- monoclinic PtTeSe4 [C2/m], interstitial Se, in the growth that favours it most: r2SCAN+rVV10 with HSE06 band edges (remark: further charges may be stable) formation energy with Fermi level in mid gap 0.94 eV
- triclinic ZnGa2SeS3 [P1], at 300 K: DFT-r2SCAN lattice thermal conductivity 12 W/(m K), isotopically pure lattice thermal conductivity 12 W/(m K), lattice thermal conductivity in 100 nm grains 5.1 W/(m K), lattice thermal diffusivity 7.0 mm²/s, isochoric heat capacity 1.72 MJ/(m³ K), heat capacity weighted anharmonic linewidth percent of frequency 1.0
- rhombohedral ordered AlP0.75Sb0.25 [R3m], +2.4% uniaxial strain along [0001]: SOGGA volume 22.5 Å³/atom
- orthorhombic scandium tantalum oxide (ScTaO4) [Pnc2], Zr substitutional on Sc: r2SCAN with HSE06 band edges (remark: further charges may be stable) emission width at 300 K (hole capture at charge 0) 0.62 eV